DFT results

| formula | space group | case | functional | result |
|---|---|---|---|---|
| Ge0.78125Si0.21875/Si heterojunction (substrate: Ge0.78125Si0.21875(001)) | - | - | HSE06 with spin–orbit coupling | CBO (second layer relative to the first layer) -0.737 eV; VBO (first layer relative to the second layer) 0.414 eV; computed band gap of the first layer 0.933 eV; computed band gap of the second layer 0.610 eV |
| ZnGaSnSb₃ | Imm2 | 600 K | r²SCAN+rVV10 | phononic part of the thermal conductivity 5.4 W/m·K; lattice thermal conductivity κ_pure of isotopically pure material 5.4 W/m·K; lattice thermal conductivity including grain-boundary scattering (100 nm grains) 3.1 W/m·K; lattice thermal diffusivity 4.0 mm²/s; isochoric volumetric heat capacity 1.35 MJ/(m³ K); anharmonic linewidth/frequency (heat-capacity-weighted, %) 2.0 |
| Ag₃BiSe₄ | I-42m | - | PBEsol with spin–orbit coupling | Drude plasma energy 2.4 eV; r.m.s. band velocity at the Fermi level 0.34 ×10⁶ m/s; sum of the spin-up and spin-down DOS at the Fermi energy 0.50 per eV per atom; total e–ph coupling constant 0.60; transport electron-phonon coupling constant 0.58; phonon energy ħω where cumulative λ_tr(ω) reaches λ_tr/2 4.3 meV |
| V2O5 | C2/m | - | r²SCAN with spin–orbit coupling | undoped Seebeck coefficient α at 900 K (scattering rate ∝ DOS) -156 μV/K |
| Ni₄CuAgAl₆ | C2/m | - | PET-OMat-S (machine-learned potential) | mean atomic volume 12.9 Å³ per atom |
| SrPdO₂ | Cmcm | - | r²SCAN | ΔE(VB1–VB2) 0.71 eV |
| chalcopyrite MgSnAs₂ | - | O substitutional on As (O_{As}) | r²SCAN+rVV10 with HSE06 band edges | full width at half maximum of the emission band at 300 K for hole capture at charge -1 0.32 eV |
| K₂MgSnTe₄ | I-42m | - | r²SCAN+rVV10 | distance to the convex hull 0.0 meV/atom; cohesive energy per atom 3.06 eV per atom; D_calc 4.50 g/cm³; ΔE_f with SOC -0.907 eV per atom |
| La₃AuCu₂ | P4/mmm | at the lattice parameters of La₃AuZn₂ | HSE12 | computed E_gap 0.00 eV |
| TaMoTe₄ | Pmn2₁ | - | r²SCAN+D4 | G-modulus 21 GPa; Young's modulus 54 GPa |
| Ga4As3N | P-43m | - | r²SCAN | stiffness matrix element C11 139 GPa; stiffness matrix element C12 62.5 GPa; stiffness matrix element C44 65.0 GPa |
| Rh2ZrAl | P4/mmm | - | r²SCAN | plasma frequency 5.53 eV; root-mean-square Fermi velocity 6.01 ×10⁵ m/s; ρ_0λ product 10.4 ×10⁻¹⁶ Ω m²; ħω_p,min 4.99 eV; Drude plasma energy (maximum over directions) 6.48 eV; resistivity–mean free path product along the best axis 7.86 ×10⁻¹⁶ Ω m² |